InZn20Ni30NaGe4(001) (C2/m) / RPBE (remark: on the NaNi4Zn2In side of (001), C next to Ni, O to Na, Ni and Zn) / barrier to splitting gaseous CO2 in RPBE 0.62 eV / barrier to splitting adsorbed CO2 in RPBE 0.73 eV / transition-state energy for splitting CO2 in RPBE 0.62 eV